Computed values

Pu2ThI6 (No. 160); r²SCAN+rVV10; Fermi-level spin polarization: -1 %
SnVNbTi (No. 216); r2SCAN; Fermi-level spin polarization: 54 %
KCeCuCl6 (C2/c); r²SCAN+rVV10; Fermi-level spin polarization: 100 %
BaSr6Ca5 (Immm); r2SCAN; Fermi-level spin polarization: -18 %
IrRhBa2Ge2 (No. 115); r²SCAN+rVV10; Fermi-level spin polarization: -48 %